First-principles data

Crystal & Symmetry & System & Functional & Remark & Result \\
\hline
Ir₃Rh & I4/mmm & (100)-oriented surface, 9.5-Å-thick slab & r2SCAN & - & mean nearest-neighbour (NN) spacing 2.642 Å; height difference between the highest and lowest nuclei in the film 7.539 Å; shortest interatomic distance 2.611 Å \\
Ba₂Cu(PO₄)₂ & C2/m & temp. 600 K & r2SCAN & - & size of cubic forces relative to harmonic forces in per cent for classical thermal motion 21; percentage of the inverse lifetime of heat-carrying phonons due to four-phonon collisions 25; 100 × κC/(κP + κC) 19 \\
HfRh₂ & Cmmm & - & r2SCAN & - & imaginary part of the interband dielectric function at 0.5 eV 59; imaginary part of the interband dielectric function at 0.75 eV 46; imaginary part of the interband dielectric function at 1 eV 30; imaginary part of the interband dielectric function at 1.25 eV 25; imaginary part of the interband dielectric function at 1.5 eV 28; imaginary part of the interband dielectric function at 2 eV 23 \\
Sr₂Zn₆Ge₃ & P-62m & - & r2SCAN & - & shear modulus 44.2 GPa; modulus of elasticity in tension 107 GPa; Poisson's ratio (μ) 0.22; crystal density 5.97 g/cc; bulk modulus 63.2 GPa; AU 0.13 \\
YSc2In3S6 & C2/m & - & PBEsol & - & hole conductivity effective mass (directional harmonic mean) 0.259 m0; isotropic shear modulus μ (Hill approximation) 29.60 GPa; isotropic Young's modulus in the Voigt–Reuss–Hill (VRH) scheme 74.61 GPa; Poisson's ratio (Voigt–Reuss–Hill average) 0.260; isotropic aggregate VP 4.559 km/s \\
GeIrSe & P21 & Ge vacancy, site 2a at 0.15 0 0.13 & r2SCAN with HSE06 band edges & further charges may be stable & (+/0) defect level above the top of the valence band 0.27 eV; (+/0) defect level below the bottom of the conduction band 1.09 eV; (0/−) defect level above the top of the valence band 1.03 eV; (0/−) defect level below the bottom of the conduction band 0.32 eV \\
VRuIrZn & F-43m & - & r2SCAN & - & plasma frequency 2.09 eV; vF,rms 4.00 ×10⁵ m/s; ρ·λ 47.6 ×10⁻¹⁶ Ω m² \\
Mg(HSeO₃)₂ & P2₁/c & - & r2SCAN & - & CB effective mass me* at 7° from the a* direction 1.3 m0; electron effective mass along b 2.2 m0; electron effective mass at 7° from the c axis 3.4 m0 \\
C₁₀H₁₁NO₄S & P-1 & - & r2SCAN+rVV10 & - & absolute value of eQV_zz/h at the sulfur nucleus 46.5 MHz; S NQR frequency ν_NQR (highest line) 24.4 MHz \\
Na2MgSnCl6 & R3 & - & PBEsol & - & isotropic shear modulus μ (Hill approximation) 11.19 GPa; isotropic Young's modulus in the Voigt–Reuss–Hill (VRH) scheme 29.91 GPa; C11 44.65 GPa; C12 23.56 GPa; C13 24.24 GPa \\
Rb₂CeO₃ & C2/m & - & r2SCAN & - & largest phonon frequency in the Brillouin zone 520 cm-1; DOS-weighted average phonon frequency ωav 208 cm-1; Debye characteristic temperature from the first moment of the phonon spectrum 399 K; widest phononic band gap 7 cm-1; zero-point energy correction 38.7 meV per atom; specific heat at constant volume at 298 K 0.375 kJ/(kg K) \\
LiAgCuCl₄ & Imma & - & r2SCAN+U & - & per-atom electron population of the occupied Ag(4d) states 9.9; silver 4d band centre (filled states only, valence band top at zero) -1.63 eV; per-atom electron population of the occupied Cu(3d) states 9.4; copper 3d band centre (filled states only, valence band top at zero) -3.66 eV; per-atom electron population of the occupied Cl(3p) states 5.6; chlorine 3p band centre (filled states only, valence band top at zero) -2.54 eV \\
C₂₆H₁₆O₂ & P2₁/c & (010) biaxial strain, ε∥ = +3%, ε⊥ = 0 & r2SCAN+D3(BJ)-ATM & - & computed energy band gap 2.1 eV \\
Ni₅GaS & P4/mmm & - & r2SCAN & - & bulk modulus B0 194 GPa \\
Ca₃PdAl₃Ge₂ & P-62m & - & MACE-MPA-0 (machine-learned potential) & - & V/N 21 A^3/atom \\
K4H3F & I4/mmm & - & r2SCAN & - & softest optical mode frequency at q = 0 (negative if unstable) 88.10 cm-1; average high-frequency dielectric constant 2.409; isotropically averaged refractive index n(λ → ∞) 1.552; signed birefringence (nε − nω) -0.001 \\
PdSbTe₄ & P2/m & - & r2SCAN+rVV10 & - & shear modulus 16.9 GPa; modulus of elasticity in tension 45.6 GPa; Poisson's ratio (μ) 0.35; crystal density 7.37 g/cc; bulk modulus 47.3 GPa; AU 3.7 \\
Cu₂SbSe₄ & P-42m & - & r2SCAN & - & bare intraband plasma frequency ħω_p 2.78 eV; lowest plasmon frequency 17.47 eV; solar absorptance of an opaque sample 68 %; luminous transmittance T_lum for a 10 nm thin film 61 %; hyperbolic bandwidth 0.00 eV; average imaginary part of the interband relative permittivity (800–2500 nm) 8.2 \\
SrAu₂O₄(110) [I4₁/a]/CuInS₂(110) [I-42d] & - & - & r2SCAN+rVV10 & - & work of separation 1.69 J/m²; minimum atom–atom distance between film and substrate 1.87 Å; dipole-induced potential shift at the interface -0.107 eV \\
KNa(BH₄)₂ & R-3m & - & r2SCAN & - & absolute value of eQV_zz/h at the sodium nucleus 0.088 MHz; Na NQR frequency ν_NQR (highest line) 0.044 MHz; principal component of the electric field gradient at the boron site -0.24 ×10²¹ V/m²; B quadrupolar asymmetry parameter ηQ 0.00; absolute value of eQV_zz/h at the boron nucleus 0.238 MHz; B NQR frequency ν_NQR (highest line) 0.119 MHz \\
ZnNiO₂ & R-3m & - & r2SCAN+U and HSE06 & - & ε∞ 4.67; ε_ion 12.1; refractive index 2.16; linear birefringence 0.009; sub-gap reflectivity R 0.135; αe 4.97 Å³ per formula unit \\
MgSn₃ & P6₃/mmc & - & r2SCAN & - & real relative permittivity (n² − k²) at 633 nm -42; absorptive part ε2 of the complex permittivity for 633 nm light 29 \\
Cu₂InAlSe₂S₂ & P1 & - & r2SCAN & signs depend on the cell's orientation & piezoelectric modulus d11 0.3 pC/N; piezoelectric modulus d12 0.3 pC/N; piezoelectric modulus d13 0.2 pC/N; piezoelectric modulus d14 -3.7 pC/N; piezoelectric modulus d15 -0.2 pC/N; piezoelectric modulus d16 -1.4 pC/N \\
NaLi₂PaS₄ & P2/m & - & r2SCAN & - & hole effective mass along a direction 15° from [10−1] 0.90 m0; hole effective mass along a direction 12° from [101] 1.7 m0; mh* along b 2.5 m0 \\